With r2SCAN, we obtain for TiSe2O6 in P21/c, No. 14 a unit cell volume (18 atoms) of 253.8 Å³.
With r²SCAN+rVV10, we obtain for InAl3S4 in P63/mmc, No. 194 a cell volume of 739.2 Å³, a number of formula units Z of 4 and a volume per atom of 23.10 Å³.